{"formula": "MoCr₄Ru", "sg": "F4̄3m", "xc": "r²SCAN", "real part of the dielectric function at 633 nm": -12, "Im(ε) at 633 nm": 45}
{"formula": "Ta₂MoAu", "sg": "P4/mmm", "xc": "r²SCAN", "real part of the dielectric function at 633 nm": 9.7, "Im(ε) at 633 nm": 22}
{"formula": "B2 SmTl", "xc": "r²SCAN", "real part of the dielectric function at 633 nm": -6.3, "Im(ε) at 633 nm": 26}
{"formula": "Mn₂FeRu", "sg": "F4̄3m", "xc": "r²SCAN", "real part of the dielectric function at 633 nm": 1.1, "Im(ε) at 633 nm": 27}